When monoclinic Hg3Bi3Te5Se [Cm] is calculated with PET-OMAD-S (machine-learned potential) (remark: doubtful: the cells may differ in a second way, such as a distortion that only some of them made, so their differences needn't come from the stated change), the cell volume V is 710.1 Å³, the number of formula units Z is 2 and the volume per atom is 29.59 Å³.
We ran DFT (r2SCAN) on orthorhombic CdZn3Te4 [Pmm2] and found that its volume of the conventional unit cell is 241.0 Å³ and its number of formula units Z is 1.
We ran DFT (PBEsol) on orthorhombic TaNbWMo [Imm2] and found that its unit-cell volume is 525.3 Å³ and its number of atoms in the cell is 32.
When w-BN [P63mc] is calculated with PET-MAD-S 1.6+D3(BJ) (machine-learned potential), the volume of the unit cell (Z = 2) is 23.39 Å³ and the volume per atom is 5.846 Å³.
When tetragonal CuAl3 [I4/mmm] is calculated with MACE-MPA-0 (machine-learned potential), the volume of the unit cell (8 atoms) is 120.9 Å³ and the volume per atom is 15.11 Å³.
When orthorhombic AgHgSI [P212121] is calculated with DFT (PBEsol), the unit-cell volume (Z = 4) is 453.5 Å³ and the volume per atom is 28.35 Å³.
We ran PET-OMat-S (machine-learned potential) on tetragonal Hf3TiMo8 [P-4m2] and found that its unit cell volume is 213.4 Å³ and its number of atoms in the cell is 12.
We ran PET-OMat-S (machine-learned potential) on hexagonal NaBa3N [P63/mmc] and found that its unit-cell volume is 436.6 Å³, its number of atoms in the cell is 10 and its volume per atom is 43.66 Å³.
When orthorhombic NaLaTi2O6 [Amm2] is calculated with DFT (PBEsol), the unit cell volume (20 atoms) is 231.1 Å³.
We ran DFT (r2SCAN) on Ag2B [P-3m1] and found that its unit cell volume is 84.42 Å³ and its number of atoms in the cell is 6.
When orthorhombic TlBa2MnO5 [Ima2] is calculated with r2SCAN+U, the unit cell volume (36 atoms) is 560.2 Å³.
We ran DFT (r2SCAN) on cubic KOsO3 and found that its unit cell volume is 58.95 Å³, its number of atoms in the cell is 5 and its volume per atom is 11.79 Å³.
We ran DFT (PBEsol) on chalcopyrite GaAlN2 and found that its cell volume is 174.9 Å³ and its number of formula units Z is 4.
We ran DFT (PBEsol) on Ag10HgSb [C2] and found that its unit cell volume is 856.8 Å³ and its number of atoms in the cell is 48.
We ran hybrid DFT (HSE06) on ZnHg3S4 [Amm2] and found that its unit cell volume is 409.4 Å³, its number of formula units Z is 2 and its volume per atom is 25.59 Å³.
We ran DFT (r2SCAN) on rhombohedral Cu2FeSn3S8 [R-3m] and found that its volume of the conventional unit cell (hexagonal axes, Z = 3) is 839.6 Å³.
We ran DFT (PBE) on wurtzite InN [P63mc] and found that its volume of the conventional unit cell is 63.87 Å³ and its number of atoms in the cell is 4.
We ran DFT (PBEsol) on rhombohedral LuAl3O6 [R3] and found that its unit cell volume (hexagonal axes) is 286.2 Å³, its number of formula units Z is 3 and its volume per atom is 9.539 Å³.
When Sc3RuGa3Ge2 [P-62m] is calculated with DFT (r2SCAN), the volume of the unit cell is 156.2 Å³ and the number of atoms in the cell is 9.
When orthorhombic Al2B3N5 [Imm2] is calculated with PET-OMAD-S (machine-learned potential), the unit cell volume is 151.2 Å³, the number of formula units Z is 2 and the volume per atom is 7.561 Å³.
When orthorhombic SrPbO3 is calculated with AM05, the unit cell volume is 296.4 Å³ and the number of atoms in the cell is 20.
We ran DFT (r2SCAN) on tetragonal ScMg [P4/nmm] and found that its unit cell volume is 94.88 Å³, its number of formula units Z is 2 and its volume per atom is 23.72 Å³.
We ran EAM (force field) on rhombohedral PdFe [R-3m] and found that its volume of the conventional unit cell (hexagonal axes, 6 atoms) is 79.69 Å³.
When trigonal LiCo2H2 [P-3m1] is calculated with DFT (r2SCAN), the conventional cell volume is 38.50 Å³ and the number of formula units Z is 1.
We ran DFT (PBE) on W3Al2MoN6 [Cm] and found that its unit cell volume is 236.7 Å³ and its number of formula units Z is 2.
We ran DFT (r2SCAN) on hexagonal Y3RhPt2In3 [P-62m] and found that its unit cell volume (Z = 1) is 193.4 Å³ and its volume per atom is 21.49 Å³.
When epsilon-Fe2N-type W2C is calculated with DFT (r2SCAN), the volume of the conventional unit cell is 112.2 Å³ and the number of formula units Z is 3.
We ran r2SCAN+rVV10 on triclinic C11H11IN2O2 [P-1] and found that its unit cell volume is 551.9 Å³, its number of formula units Z is 2 and its volume per atom is 10.22 Å³.
When tetragonal CdZnSe2 [P-4m2] is calculated with DFT (r2SCAN), the volume of the unit cell is 102.2 Å³ and the number of formula units Z is 1.
When monoclinic NbMoIr3Co3 [Pm] is calculated with DFT (PBE), the unit cell volume is 107.7 Å³, the number of atoms in the cell is 8 and the volume per atom is 13.46 Å³.
We ran r2SCAN+rVV10 on Li5Cu2Ge2 [P-3m1] and found that its cell volume (Z = 1) is 122.3 Å³.
When rhombohedral Ti2BBr2 [R-3m] is calculated with rev-vdW-DF2, the cell volume V (hexagonal axes, Z = 3) is 269.5 Å³ and the volume per atom is 17.97 Å³.